Computed values

formula & symmetry & method & result \\
\hline
alpha-MgH2 & P42/mnm & DFT (r2SCAN) & volume of the unit cell (6 atoms) 60.24 Å³ \\
MoW$_{6}$Al & R-3m, no. 166 & MS1 & unit-cell volume (hexagonal axes, Z = 3) 372.8 Å³; volume per atom 15.53 Å³ \\
PdGe$_{2}$ & Pnnm, no. 58 & DFT (LDA) & volume of the unit cell (6 atoms) 102.0 Å³; volume per atom 17.00 Å³ \\
TiRhSi & P6$_{3}$/mmc, no. 194 & r2SCAN+D3(BJ) & unit cell volume (6 atoms) 82.29 Å³ \\